Crystal  Symmetry  System  Method  Remark  Result
CaLa2CoO6  P21/c  temperature: 300  Boltzmann equation in PET-OMat, on a structure that the potential relaxed and DFT didn't  -  average fractional linewidth Γ/ω at T = 300 K from the phonon BTE with an ML potential 2.99 %; coherence (tunnelling) conductivity normalised to total κ_L at 300 K (BTE, MLIP force constants) 15.58 %; relative weight of the four-phonon channel in the scattering of phonons that carry heat, from MLIP-based Boltzmann transport at 300 K 5.4 %; phonon mean-free-path at a normalised accumulated thermal conductivity of 0.5 at 300 K (Peierls–Boltzmann equation, ML interatomic potential) 21.8 nm
Tm2Ge2O7 (thulium pyrogermanate)  P41212, tetragonal  -  r²SCAN  -  phonon cut-off frequency ν_max 910 cm^-1; ω_LO,max at Γ 910 cm^-1; mean phonon frequency 377 cm^-1; θ_D (from mean phonon frequency) 724 K; largest phonon DOS gap 120 cm^-1; zero-point energy correction 70.1 meV atom⁻¹
Ba2LaSbO6  R-3, rhombohedral  K-on-Ba substitution (K(Ba))  DD-RSH-CAM  further charges may be stable  E(-/+) - E_VBM 1.66 eV; E_CBM - E(-/+) 5.58 eV
VCr2P3  P63/mcm, hexagonal  (11-20)-oriented surface  r²SCAN  -  vacuum work function 5.32 eV
CsNa2ScP2O8  P-3m1, trigonal  -  SevenNet-l3i5 (machine-learned potential)  -  enthalpy of formation -2.51 eV per atom
CaPtSi3  I4mm, tetragonal  -  r²SCAN  -  reflectivity at 450 nm 50 %; reflectivity at 550 nm 46 %; reflectivity at 633 nm 53 %; reflectivity at 650 nm 54 %
ZnSiO3 (zinc metasilicate)  Ibam, orthorhombic  uniaxial strain ε = -2% along [001]  MS1  -  strain energy E_s 3.354 meV atom⁻¹; longitudinal stress in uniaxial tension (+) or compression (−) -3.731 GPa
KMgF3(100) grown on cubic LaAlO3(110)  -  -  r2SCAN+rVV10  -  work of separation 0.846 J/m²; shortest nearest-neighbour distance across the interface 2.09 Å; interfacial dipole energy -0.293 eV
Co6Ga2N  I4/mmm  -  r²SCAN  -  calculated density 8.82 g/cm^3; energy above the convex hull of competing phases 137 meV atom⁻¹; atomisation energy per atom 4.36 eV per atom; DOS at the Fermi level 0.57 per eV per atom
rock-salt cerium monotelluride  -  -  r2SCAN+rVV10  -  net spin moment 0.65 μ_B/atom
GeN  Pnnm  -  GLLB-SC  doubtful: the result may owe much to the strain of another method's geometry  theoretical direct gap E_g,dir 1.587 eV
RbNaRuO3  C2/c, monoclinic  -  r²SCAN  -  enthalpy of formation -1.42 eV per atom
V3MoRu  C2/m  -  r²SCAN  -  dip position in the reflection spectrum 540 nm; R_min at the reflectivity dip 60 %
ScTiCuAl4Si  Pmm2, orthorhombic  -  r²SCAN  -  enthalpy of formation -0.42 eV per atom
PbSe(100) grown on AlGaAs2(100) [zincblende (110)]  -  -  r2SCAN+rVV10  -  work of separation 0.652 J/m²; shortest nearest-neighbour distance across the interface 2.41 Å; interfacial dipole energy -0.641 eV
ZrP2S6  Fdd2, orthorhombic  -  r2SCAN+rVV10  without LO-TO splitting  highest phonon wavenumber at q = 0 (without LO–TO splitting) 619 cm^-1